Calculated properties

HSE06 predicts that BaPbS2 in P21/c has a N$_v$*K* for holes (HSE06) of 1.7, a minimum effective mass of holes over all directions at the HSE06 level of 0.41 mₑ, a HSE06 hole effective mass along the heaviest direction of 0.74 mₑ, a minimum same-k energy spacing between the topmost valence band and the next near the valence band maximum in HSE06 of 0.00 eV, an assured hole complexity factor calculated with the HSE06 hybrid functional of 1.7 and an assured HSE06 hole DOS effective mass of 0.76 mₑ. HSE06 gives CdTc2O8 in P-3m1 a N$_v$*K* for holes (HSE06) of 6.1, a minimum effective mass of holes over all directions at the HSE06 level of 3.06 mₑ, a HSE06 hole effective mass along the heaviest direction of 5.71 mₑ, a minimum same-k energy spacing between the topmost valence band and the next near the valence band maximum in HSE06 of 0.00 eV, an assured hole complexity factor calculated with the HSE06 hybrid functional of 3.7 and an assured HSE06 hole DOS effective mass of 7.17 mₑ.